Within PBEsol, trigonal YScO₃ (yttrium orthoscandate) (P3m1) is found to have a unit cell volume of 60.53 Å³, a number of atoms in the cell of 5 and a volume per atom of 12.11 Å³.

Within r²SCAN+rVV10, LaMg3As3 (P63/mmc) is found to have a unit cell volume of 353.6 Å³ and a number of atoms in the cell of 14.

Within r²SCAN, W2Tc5Ge2 (I4/mmm) is found to have a unit cell volume of 260.3 Å³ and a number of atoms in the cell of 18.

trigonal Te (P3221) was studied in LDA, where its conventional cell volume equals 94.02 Å³ and its number of atoms in the cell equals 3.

Within PBEsol, hexagonal Ir₂Ti₃Si₃ (P-62m) is found to have a unit cell volume (8 atoms) of 119.7 Å³.

Within PET-OMAD-S (machine-learned potential), monoclinic ZrNF (zirconium nitride fluoride) (P2₁/c) is found to have a volume of the unit cell (12 atoms) of 149.4 Å³.

Within r²SCAN+rVV10, rhombohedral TaScMg₂O₆ (R-3) is found to have a unit cell volume (hexagonal axes) of 656.4 Å³, a number of atoms in the cell of 60 and a volume per atom of 10.94 Å³.

tetragonal Zn₂NiMg (I4/mmm) was studied in r²SCAN, where its volume of the unit cell (Z = 2) equals 108.6 Å³.